First-principles data

| Compound | Symmetry | Functional | min. wavelength for anomalous dispersion (negative β_2) in a waveguide [nm] |
|---|---|---|---|
| LaY(BO₃)₂ | #31 | MPB, on r2SCAN with the gap of HSE06 | 541 |